[r2SCAN meta-GGA] Tb12P3Se10 in R3: conventional cell volume (hexagonal axes) = 1847 Å³, number of formula units Z = 3
[r2SCAN+D4] mitrofanovite Pt3Te4 in R-3m: volume of the conventional unit cell (hexagonal axes, Z = 3) = 499.8 Å³
[r2SCAN+U] Cr2TiO4 in Fd-3m, No. 227: unit-cell volume (Z = 8) = 617.7 Å³, volume per atom = 11.03 Å³
[PET-OMAD-S+D3(BJ) (machine-learned potential)] Ga3As2P in I-4m2, No. 119: cell volume = 253.7 Å³, number of formula units Z = 2
[MACE-MPA-0 (machine-learned potential)] GeSiO4 in P21: conventional cell volume = 197.9 Å³, number of atoms in the cell = 12, volume per atom = 16.49 Å³
[GGA-PBEsol] Cr3Si-type Mo3Pt: cell volume V = 121.9 Å³, number of atoms in the cell = 8, volume per atom = 15.23 Å³
[r2SCAN+rVV10] Mg2ThTe4 in I422, No. 97: unit cell volume (Z = 2) = 426.3 Å³
[r2SCAN meta-GGA] NaLiBa2H6 in Fm-3m, No. 225: unit cell volume = 556.4 Å³, number of formula units Z = 4
[GGA-PBEsol] Hg3S2Se in I-4m2: cell volume (Z = 2) = 318.9 Å³
[GGA-PBEsol] NbW3Pt2Al6 in R3m: volume of the unit cell (hexagonal axes) = 530.8 Å³, number of formula units Z = 3, volume per atom = 14.74 Å³
[SCAN+rVV10] Sc2MnNi3 in P63/mmc, No. 194 (remark: doubtful): volume of the unit cell (Z = 2) = 166.7 Å³
[r2SCAN meta-GGA] Ru3AlB2 in Pmm2: conventional cell volume = 66.78 Å³, number of atoms in the cell = 6, volume per atom = 11.13 Å³